melt-quenched amorphous ZnO-doped In$_{2}$O$_{3}$ (18.2 mol% ZnO); r2SCAN meta-GGA (remark: a learned potential made the glass); dielectric constant κ (static) 15.543
melt-quenched amorphous Ta$_{2}$O$_{5}$–TiO$_{2}$ (39.9 mol% Ta$_{2}$O$_{5}$, 60.1 mol% TiO$_{2}$); r2SCAN meta-GGA (remark: a learned potential made the glass); dielectric constant κ (static) 23.537